First-principles data

P-phase MoCu2S4 was studied in hybrid DFT (HSE06), where its computed Eg equals 1.83 eV.
ScSbS3 (Pnma) was studied in hybrid DFT (HSE06), where its computed Eg equals 2.17 eV.
Os4Sr2GeP3 (Amm2) (at 9 GPa) was studied in DFT (r2SCAN), where its computed Eg equals 0.00 eV.
Within hybrid DFT (HSE06), C6H16Cl4N2Pb (P21/c) is found to have a computed Eg of 3.87 eV.
Within hybrid DFT (HSE06), CoLaGe (P4/nmm) (spins alternating (110) planes) is found to have a computed Eg of 0.00 eV.
PtSrSbAs (Pm) was studied in DFT (r2SCAN), where its computed Eg equals 0.00 eV.
Within hybrid DFT (HSE06), C10H8N4O2 (P-1) is found to have a computed Eg of 2.92 eV.
Within hybrid DFT (HSE06), SrPtTeO6 (P312) (-3% biaxial strain in the (0001) plane) is found to have a computed Eg of 4.41 eV.